| compound | symmetry | method | remark | result |
|---|---|---|---|---|
| NbTa3Si3 | Cmcm, #63 | SevenNet-l3i5 (machine-learned potential) | - | unit cell volume 447.5 Å³; number of formula units Z 4; volume per atom 15.98 Å³ |
| InLu4LiS8 | F-43m, #216 | PBE+rVV10L | - | unit cell volume (56 atoms) 1319 Å³ |
| Na4KCl5 | R-3m, #166 | PET-MAD-S 1.6 (machine-learned potential) | - | unit cell volume (hexagonal axes, 30 atoms) 707.6 Å³ |
| Ag2Pt6LuNaB2 | Amm2, #38 | r²SCAN | - | unit cell volume 376.8 Å³; number of formula units Z 2 |
| HfTiS4 | P21 | HSE06 | - | unit cell volume 224.7 Å³; number of atoms in the cell 12 |
| BeEuCs4Te4 | I222, #23 | PBE | - | unit cell volume (Z = 2) 935.0 Å³; volume per atom 46.75 Å³ |
| MnFeAs | F-43m | PET-OMat-S (machine-learned potential) | - | unit cell volume (Z = 4) 163.5 Å³ |
| Zn2Cu2O3 | P63/mmc, #194 | r²SCAN | - | unit cell volume (14 atoms) 140.3 Å³ |
| Zn2HgMgTeSe3 | Cm, #8 | HSE06 | - | unit cell volume 429.4 Å³; number of atoms in the cell 16; volume per atom 26.84 Å³ |
| ZnPd5 | P4/mmm, #123 | MACE-MPA-0 (machine-learned potential) | - | unit cell volume 90.79 Å³; number of atoms in the cell 6; volume per atom 15.13 Å³ |
| ZnHgSe2 | P3m1, #156 | LDA | - | unit cell volume 98.47 Å³; number of formula units Z 1; volume per atom 24.62 Å³ |
| Li2PdZn | F-43m | r²SCAN | - | unit cell volume (Z = 4) 220.8 Å³; volume per atom 13.80 Å³ |
| NbTaLi2O6 | R3, #146 | PBEsol | - | unit cell volume (hexagonal axes) 314.8 Å³; number of formula units Z 3 |
| Nb2ZrC3 | P-3m1, #164 | PBE | - | unit cell volume 71.51 Å³; number of atoms in the cell 6; volume per atom 11.92 Å³ |
| AgInTe2 | P-4m2 | PBEsol | - | unit cell volume (Z = 1) 132.0 Å³ |
| cesium azide (CsN3) | P4/mmm, #123 | r2SCAN+rVV10 | - | unit cell volume 88.08 Å³; number of formula units Z 1 |
| Al4P3As | Pm, #6 | GFN1-xTB (tight binding) | - | unit cell volume 171.4 Å³; number of atoms in the cell 8 |
| Ni2S | Cmcm | vdW-DF2 | - | unit cell volume (12 atoms) 194.2 Å³ |
| Mg4Cu3In | P4/mmm | PET-OMAD-S (machine-learned potential) | doubtful: it relaxed to a cell whose proportions differ from the given one's by over 8% | unit cell volume 133.6 Å³; number of formula units Z 1 |
| SnRb2S3 | C2/m, #12 | r2SCAN+rVV10 | - | unit cell volume 775.2 Å³; number of atoms in the cell 24 |
| rock-salt AgCl | Fm-3m | GFN1-xTB (tight binding) | - | unit cell volume (8 atoms) 173.7 Å³; volume per atom 21.72 Å³ |
| Al4Pd2Sc3 | P-6, #174 | HSE06 | - | unit cell volume 160.8 Å³; number of atoms in the cell 9 |
| CuPt-ordered GaInAs2 | - | r²SCAN | - | unit cell volume (hexagonal axes) 307.6 Å³; number of formula units Z 3 |
| Li2GeBr4 | I4/mmm | HSE06 | - | unit cell volume (Z = 2) 419.7 Å³; volume per atom 29.98 Å³ |